Simulation summary

With r²SCAN+rVV10, we obtain for monolayer Sb2Te3 on Ti2CCl2 an unrelaxed interfacial cleavage energy of 0.230 J/m², a height of the monolayer above the substrate surface of 3.57 Å, a WF of the contact of 4.65 eV and a sheet-induced vacuum level shift of 0.0421 eV.

With r²SCAN+rVV10, we obtain for the nickel ditelluride/ML molybdenum diselenide contact an unrelaxed interfacial cleavage energy of 0.300 J/m², a height of the monolayer above the substrate surface of 3.52 Å, a WF of the contact of 4.67 eV and a sheet-induced vacuum level shift of -0.0356 eV.

With r²SCAN+rVV10, we obtain for the titanium(0001)/ML bismuth oxybromide contact (remark: the sheet didn't stay whole) an unrelaxed interfacial cleavage energy of 3.736 J/m², a height of the monolayer above the substrate surface of 2.052 Å, a WF of the contact of 4.756 eV and a sheet-induced vacuum level shift of 0.266 eV.

Calculations on the tantalum disulfide/ML tin monoxide contact with r²SCAN+rVV10 yield an unrelaxed interfacial cleavage energy of 0.259 J/m², a height of the monolayer above the substrate surface of 3.44 Å, a WF of the contact of 6.13 eV and a sheet-induced vacuum level shift of -0.686 eV.